Simulation summary

Cm4BCl5 (C2/m) by r2SCAN+rVV10 -> volume of the conventional unit cell 513.8 Å³, number of atoms in the cell 20
Au2GeSb (R-3m) by HSE06 -> volume of the conventional unit cell (hexagonal axes, 12 atoms) 253.1 Å³
MgPbSeTe (P4mm) by PET-OMat-S (machine-learned potential) -> volume of the conventional unit cell 237.1 Å³, number of formula units Z 2
Ca2Ru3O8 (calcium ruthenium oxide) (C2/m) by r2SCAN -> volume of the conventional unit cell 332.3 Å³, number of atoms in the cell 26
chromium gallium carbide (R3m) by PBEsol -> volume of the conventional unit cell (hexagonal axes, Z = 3) 128.7 Å³
HfWIr2O8 (hafnium tungsten iridium oxide) (Pmmm) by MACE-MPA-0 (machine-learned potential) -> volume of the conventional unit cell 142.0 Å³, number of atoms in the cell 12, volume per atom 11.83 Å³
Ba3SrO4 (barium strontium oxide) (Pm-3m) by HSE03 -> volume of the conventional unit cell 162.1 Å³, number of formula units Z 1
CoB (Pnma) by PET-OMAD-S (machine-learned potential) -> volume of the conventional unit cell 60.08 Å³, number of atoms in the cell 8, volume per atom 7.511 Å³